Simulation summary

crystal	symmetry	functional	result
FrRbKNaOBr2	Imm2	rMS-RPBEl	volume of the unit cell 516.1 Å³; number of formula units Z 2
Cu2GeS3	P31m	DFT-r2SCAN	volume of the unit cell 221.9 Å³; number of formula units Z 2; volume per atom 18.49 Å³
Y3N	I4/mmm	DFT-r2SCAN	volume of the unit cell (Z = 10) 944.4 Å³; volume per atom 23.61 Å³
WSSe	Cm	PBE+D3(BJ)	volume of the unit cell 447.7 Å³; number of atoms in the cell 24; volume per atom 18.66 Å³
Sr4PtPd	C2/m	DFT-PBEsol	volume of the unit cell 450.8 Å³; number of atoms in the cell 12
ZrCuGe	P4/nmm	DFT-r2SCAN	volume of the unit cell 97.64 Å³; number of atoms in the cell 6
Rb14Ba2O9	P-3	r²SCAN+rVV10	volume of the unit cell 645.2 Å³; number of atoms in the cell 25
Au2AgSn	P-6m2	DFT-PBE	volume of the unit cell 80.26 Å³; number of atoms in the cell 4
B5Bi2As2Sb	R3m	revTPSS	volume of the unit cell (hexagonal axes, Z = 3) 516.3 Å³
MgZn7Si4	P-43m	HISS	volume of the unit cell (12 atoms) 208.4 Å³; volume per atom 17.37 Å³
GeSiTe3	P-31m	r²SCAN+D4	volume of the unit cell (10 atoms) 292.6 Å³
Rb4AuO4	I4/m	DFT-r2SCAN	volume of the unit cell 379.4 Å³; number of formula units Z 2; volume per atom 21.08 Å³
CuIr7O17	P-1	DFT-r2SCAN	volume of the unit cell (Z = 2) 527.0 Å³
CaLaIrCu	Amm2	DFT-r2SCAN	volume of the unit cell (Z = 2) 190.6 Å³
dipotassium cyanamide	C2/m	DFT-HSE06	volume of the unit cell (Z = 2) 182.7 Å³
BaSrAgBi	F-43m	DFT-PBEsol	volume of the unit cell (16 atoms) 531.0 Å³